Computed values

antiperovskite Sc3SnC was studied in DFT-r2SCAN, where its plasma energy equals 3.0 eV, its root mean square Fermi speed equals 0.35 ×10⁶ m/s, its coupling weighted logarithmic mean phonon energy equals 28 meV, its coupling weighted root mean square phonon energy equals 34 meV, its lambda times mean square phonon energy equals 220 meV² and its phonon energy below which half of lambda lies equals 27 meV.

KZnGaCl4 (space group P21/m) was studied in DFT-HSE06, where its computed least direct gap equals 5.01 eV and its computed band gap with spin-orbit coupling equals 4.76 eV.

Within DFT-r2SCAN, the (112) surface of TiCrAl6 (space group P4/mmm) (ending in TiCrAl6 over TiCrAl6) is found to have a moment within spheres of topmost atoms (Cr) of 3.40 μB.

LiOsF6 (space group P312) was studied in DD-PBE0, where its computed band gap equals 6.12 eV.

MoGa4 (space group Cmmm) was studied in DFT-r2SCAN (remark: the magnetic order is undecided), where its largest atomic moment equals 0.19 μB, its magnetisation equals 0.00 T, its size of the spin polarisation at Fermi level equals 0.00 % and its lead of parallel spins over the best other order equals -1.5 meV per magnetic atom.

Ti2TaTe6 (space group C2/m) was studied in r2SCAN+rVV10, where its volume equals 27.4 Å³/atom.

Within r2SCAN+rVV10, a B1 TbTe(100)/tetragonal AlGaAs2(100) [zincblende (110)] stack (remark: this method failed a lab check: work of separation) is found to have a work of separation of 0.894 J/m².

Within DFT-PBEsol, ZrTi2Ru (space group P4/mmm) is found to have a lowest optical phonon at the zone centre (negative if imaginary) of 141.5 cm⁻¹, a resistivity from phonons at 300 K (in the basal plane) of 19.43 μΩ cm, a resistivity from phonons at 300 K (along c) of 33.89 μΩ cm, an electron-phonon coupling constant λ of 0.436 and an electrons' mean free path at 300 K of 4.460 nm.